## HfMoCo4 (space group F-43m)
GGA-PBE results
cell volume V: 306.9 Å³
number of atoms in the cell: 24
volume per atom: 12.79 Å³

## CsErSnI6 (space group P312)
r2SCAN+rVV10 results
cell volume V: 442.1 Å³
number of formula units Z: 1

## UMnSbN (space group P4/nmm)
r²SCAN results
cell volume V: 156.5 Å³
number of atoms in the cell: 8

## HfVSe3Te (space group P3m1)
vdW-DF2 results
cell volume V (6 atoms): 165.9 Å³

## ZrTiSnC (space group P6_3mc)
r²SCAN results
cell volume V (8 atoms): 131.8 Å³
volume per atom: 16.48 Å³

## ZrTa2Ir2Ga2 (space group R-3m)
PET-OMat-S (machine-learned potential) results
cell volume V (hexagonal axes, 21 atoms): 388.5 Å³

## FeNi (space group P-6m2)
GGA-PBE results
cell volume V (2 atoms): 22.73 Å³

## Pb3Hg2S3Te2 (space group I-4m2)
r²SCAN results
cell volume V (20 atoms): 715.2 Å³
volume per atom: 35.76 Å³

## Ag6S2Se (space group I4/mmm)
OFR2 results
cell volume V (18 atoms): 357.0 Å³

## LaPO4 (space group P6_222)
PET-OMat-S (machine-learned potential) results
cell volume V: 297.4 Å³
number of atoms in the cell: 18

## Ba3Zn (space group P4/mmm)
WC results
cell volume V (4 atoms): 160.2 Å³

## HfZrCdAg (space group P4mm)
PET-MAD-S 1.6 (machine-learned potential) results
remark: doubtful: it relaxed to a cell whose proportions differ from the given one's by over 8%
cell volume V: 82.55 Å³
number of formula units Z: 1

## KYInTaO6 (space group P4mm)
MACE-MPA-0+D3(BJ) (machine-learned potential) results
cell volume V: 135.3 Å³
number of atoms in the cell: 10

## TaP (space group I4_1md)
r²SCAN results
cell volume V (Z = 4): 126.0 Å³
volume per atom: 15.75 Å³

## CsPd2Bi4 (space group P4/mmm)
r2SCAN+rVV10 results
cell volume V: 223.4 Å³
number of formula units Z: 1

## SrIn2S4 (space group Fddd)
r²SCAN results
cell volume V (224 atoms): 5889 Å³

## SnICl (space group Pnma)
rev-vdW-DF2 results
cell volume V: 1197 Å³
number of atoms in the cell: 36

## TaTi2Mo5 (space group P42/mmc)
EAM (force field) results
cell volume V: 259.8 Å³
number of formula units Z: 2

## C4H2F2N2O3 (space group P212121)
r2SCAN+rVV10 results
cell volume V: 533.0 Å³
number of atoms in the cell: 52

## Ca6SnSiO2 (space group P4/mmm)
rMS-RPBEl results
cell volume V: 226.3 Å³
number of formula units Z: 1
volume per atom: 22.63 Å³

## Hg2SnGeAs4 (space group I-4)
LDA results
cell volume V: 414.0 Å³
number of atoms in the cell: 16

## C4H3N3 (space group Pc)
r2SCAN+rVV10 results
cell volume V (20 atoms): 204.0 Å³

## Ca2FeOsO6 (space group P2_1/m)
r2SCAN+U results
cell volume V: 228.2 Å³
number of atoms in the cell: 20

## La3OsCl3 (space group P2_1/m)
r2SCAN+rVV10 results
cell volume V: 427.6 Å³
number of formula units Z: 2